Calculated properties

Crystal	Symmetry	Case	Method	Remark	Result
CuGa2AsSe2(001) slab	#119	terminated by half a plane of Cu, with Se beneath, from the bulk band edges	DFT-HSE06	-	E_vac − E_VBM 5.18 eV
tantalum(III) nitride	#109	-	r2SCAN shifted to the HSE06 gap+SOC	-	computed excess of the optical onset over the energy gap 0.32 eV; lowest photon energy with direct absorption coefficient α_dir ≥ 10 μm⁻¹ 1.73 eV; direct contribution to the absorption coefficient at 589 nm 24 per μm; limiting efficiency of a 0.5-micrometre-thick solar cell based on the direct absorption spectrum 19.8 %
I-42d AgInS2(110) on P-4m2 InGaP2(100) [zincblende (110)]	-	-	r2SCAN+rVV10 with dielectric-dependent hybrid r2SCAN band edges	not checked against measurements	valence band offset of AgInS2 with respect to InGaP2 -0.62 eV; conduction band offset of AgInS2 with respect to InGaP2 -0.76 eV
PtGaSn	#216	-	DFT-r2SCAN	-	DOS at EF 0.30 per eV per atom
Rb2ZrF6	P-3m1	(0001) surface, ending in Rb over 3 F	DFT-r2SCAN	-	scalar surface stress ½ Tr f (positive if tensile) 0.0 N/m
InUCl6	R-3	-	r2SCAN+U shifted to the HSE06 gap	-	computed excess of the optical onset over the energy gap 0.06 eV; lowest photon energy with direct absorption coefficient α_dir ≥ 10 μm⁻¹ 2.44 eV; direct contribution to the absorption coefficient at 589 nm 0.00 per μm; limiting efficiency of a 0.5-micrometre-thick solar cell based on the direct absorption spectrum 12.4 %
Ti5Pd4Pt	#123	-	DFT-r2SCAN	-	shear modulus μ 69.6 GPa; tensile modulus 184 GPa; Poisson's coefficient ν 0.32; ρ_calc 9.26 g/cm3; incompressibility K 173 GPa; universal anisotropy index (5G_V/GR + KV/KR − 6) 1.0
Zr2Pt9Ge	#123	-	DFT-r2SCAN	-	mean Bader effective charge QB of Zr 1.97 e; mean Bader effective charge QB of Pt -0.52 e; mean Bader effective charge QB of Ge 0.74 e
Y2TeSe2	#62	-	rev-vdW-DF2	-	volume per atom 25.9 Å^3/atom
Rb3Sc2PaS6	C2/m	-	r2SCAN+rVV10	-	volume per atom 25.2 Å^3/atom
Mg3HgTe4	P-43m	Hg vacancy	r2SCAN+rVV10 with HSE06 band edges	-	zero-phonon transition energy for electron capture by the q = -1 defect 0.87 eV; lattice reorganization energy λ (e⁻ capture, initial q = -1) 0.35 eV; ⟨ħω⟩ (e⁻ capture, initial q = -1) 23 meV; HR factor S, lower limit (e⁻ capture, charge state -1) 15.4; classical barrier for electron capture by multiphonon emission at a center of charge -1 0.19 eV; luminescence band maximum for radiative capture of an electron by the defect with charge -1 0.52 eV
UPt4B	#191	+1.5% biaxial (11-20) strain at constant perpendicular cell length	DFT-r2SCAN	doubtful	direction-averaged in-plane stress σip (positive for tension) 5.715 GPa
Fe2RuZnN	#123	99Ru nuclear gamma resonance (NGR) spectrum	DFT-r2SCAN	-	chemical isomer shift of Ru relative to ruthenium metal -0.51 mm/s; signed quadrupole coupling constant (QCC) of Ru 0.12 mm/s; Vzz at the Ru nucleus 1.52 ×10²¹ V/m²; EFG asymmetry parameter η at the Ru site 0.00
Sr3IrIn3	#12	-	DFT-r2SCAN	-	volume per atom 30.8 Å^3/atom
BaCe3S6	P21/m	-	r2SCAN+rVV10	-	net magnetization 0.088 T; spin polarization at the Fermi level 100 %
Ba4GeSiS8(010) slab	#26	Ba-terminated, with 2 S beneath	r2SCAN+rVV10	-	energy of occupied surface states above the valence band maximum 0.10 eV; scalar surface stress ½ Tr f (positive if tensile) 0.2 N/m